Simulation summary

- amorphous O66.67Te33.33, W(Te) center, mean across sites: HSE06 hybrid DFT (remark: this method missed its lab check; a learned potential made the glass) E_vert(+1→+2) referenced to the valence band maximum 1.62 eV, vertical charge transition level below the CBM, charge +1 to +2 2.31 eV
- tetragonal La2Au4InGa3 [P-4m2]: r2SCAN meta-GGA shear modulus G 29.5 GPa, Young's modulus (Y) 80.3 GPa, ν 0.36, mass density 10.7 g/cm3, bulk modulus 96.5 GPa, universal anisotropic index 0.77
- PtZn2Al6 [Immm]: r2SCAN meta-GGA Bader partial charge averaged over Pt sites -4.42 e, Bader partial charge averaged over Zn sites -2.56 e, Bader partial charge averaged over Al sites 1.59 e
- Ca2MgSn5 [Pbam]: r2SCAN meta-GGA spectral reflectance R(λ) at 450 nm 75 %, spectral reflectance R(λ) at 550 nm 79 %, spectral reflectance R(λ) at 633 nm 81 %, spectral reflectance R(λ) at 650 nm 81 %
- Mn6Co5Pt [Immm]: r2SCAN meta-GGA n(Mn 3d) per atom summed over filled states 5.7, manganese 3d band centre (filled states only, Fermi level at zero) -2.12 eV, n(Co 3d) per atom summed over filled states 7.9, cobalt 3d band centre (filled states only, Fermi level at zero) -1.72 eV, n(Pt 5d) per atom summed over filled states 9.0, platinum 5d band centre (filled states only, Fermi level at zero) -4.08 eV
- monoclinic RbTaO3 [C2/m], N(O) center, Wyck. 4i, x/a = 0.12, y/b = 0, z/c = 0.45: r²SCAN with HSE06 band edges (remark: further charges may be stable) zero-phonon line energy E_ZPL for capture of an electron by the defect with charge 0 3.20 eV, Franck–Condon shift for electron capture at charge 0 1.41 eV, avg. phonon energy (e⁻ capture at q = 0) 57 meV, lower bound on the HR factor for electron capture at charge 0 24.9, classical CC-diagram barrier to nonradiative electron trapping by a defect of charge 0 0.57 eV, luminescence peak if a centre of charge 0 captures an electron radiatively 1.79 eV
- orthorhombic Ti2Sn3 [Cmce], (101)-oriented surface: r2SCAN meta-GGA γ_surf 1.06 J/m²
- trigonal Rb2Ba4Mn5TeO18 [P-3m1], face: (1 1 6): a learned potential, on slabs that it relaxed and DFT didn't Wulff-averaged surface energy from slabs optimized by a machine learning interatomic potential without DFT relaxation 0.70 J/m², surface area share of the dominant form in the equilibrium morphology (slabs relaxed by ML potential, not DFT) 70 %, flatness of the Wulff polyhedron based on surface slabs relaxed only with a machine-learned force field 1, elongation of the equilibrium crystal shape from slabs relaxed with a machine-learned potential rather than DFT 2.24, sphericity of the equilibrium crystal shape from slabs relaxed with a machine-learning potential rather than DFT 0.86, area fraction of {116} facets in the Wulff shape (MLIP-relaxed slabs, no DFT relaxation) 0.00 %
- tetragonal MgAgAu14 [P4/mmm]: r²SCAN+rVV10 width of the energy window where the principal components of Re ε differ in sign 0.00 eV, chroma C* 29, L* 86, color coordinate a* 13, colour coordinate b* 26, plasma energy (minimum over polarisation directions) 7.40 eV
- triclinic In3BiTa4O16 [P1]: DFT (PBEsol) enthalpy of formation -2.34 eV per atom
- rhombohedral RuIrF6 [R-3], for T = 600 K: r2SCAN meta-GGA frequency at 50% cumulative lattice thermal conductivity for 100 nm grains 76 cm-1, frequency at 90% cumulative lattice thermal conductivity for 100 nm grains 180 cm-1
- monoclinic Mn2P2O7 [P21/c]: r²SCAN+U C11 165 GPa, C12 92.3 GPa, C13 88.5 GPa, C22 185 GPa, C23 91.1 GPa, C33 162 GPa